TaNb2C3 in No. 155; AM05; unit cell volume (hexagonal axes): 205.1 Å³; number of atoms in the cell: 18